DFT results

compound; space group; theory; unit cell volume (24 atoms) [Å³]
orthorhombic Co2WTa3; No. 42; DFT (PBEsol); 353.4